Computed values

| crystal | symmetry | theory | result |
|---|---|---|---|
| Tb10B2Br15 | P-1 | r2SCAN+rVV10 | hull distance 0.0 meV per atom; electronic density of states at the Fermi level N(EF) 0.30 per eV per atom; Sommerfeld parameter γ from the bare DOS at EF 18.9 mJ/(mol K²); mass per unit volume 6.18 g/cm³ |
| La₃Mg₇In₄ | #12 | DFT (r2SCAN) | hull distance 10 meV per atom; cohesive energy 2.78 eV per atom; electronic density of states at the Fermi level N(EF) 0.36 per eV per atom; Sommerfeld parameter γ from the bare DOS at EF 11.9 mJ/(mol K²); mass per unit volume 4.70 g/cm³ |
| Li3V2F8 | P21/c | r2SCAN+U | hull distance 41 meV per atom; electronic density of states at the Fermi level N(EF) 0.32 per eV per atom; Sommerfeld parameter γ from the bare DOS at EF 9.8 mJ/(mol K²); mass per unit volume 3.28 g/cm³ |
| La₃ZnGa₂ | #123 | DFT (r2SCAN) | hull distance 50 meV per atom; cohesive energy 3.68 eV per atom; electronic density of states at the Fermi level N(EF) 0.76 per eV per atom; Sommerfeld parameter γ from the bare DOS at EF 10.74 mJ/(mol K²); mass per unit volume 6.42 g/cm³ |